* DyMn2 in Cmcm: r²SCAN unit cell volume (24 atoms) 465.6 Å³
* Zr2N2Po in P63/mmc: r²SCAN conventional cell volume 174.2 Å³, number of atoms in the cell 10